Calculated properties

Crystal	Space group	Method	Result
HfCu2Li2Se4	Pban	DFT (PBE)	magnetic moment 0.00 μB/formula unit
CrAlO4F	Pnna	r2SCAN+rVV10	net magnetic moment 0.00 μB/formula unit
PaZn2Br8	C2/m	r2SCAN+rVV10	magnetic moment per formula unit 1.00 μB
CuCa5O6	C2/m	r2SCAN+U	net moment 0.00 μB per formula unit